First-principles data

Formula	Space group	Method	Result
CaPdAg	Imma	r²SCAN	volume of the unit cell 241.7 Å³; number of formula units Z 4
LaYS3	Cmcm	r2SCAN+rVV10	volume of the unit cell 485.6 Å³; number of atoms in the cell 20
NiGaTe2	I-42d	r2SCAN+rVV10	volume of the unit cell 411.2 Å³; number of formula units Z 4
Er2Ir3Si	R-3m	r²SCAN	volume of the unit cell (hexagonal axes, 18 atoms) 305.5 Å³; volume per atom 16.97 Å³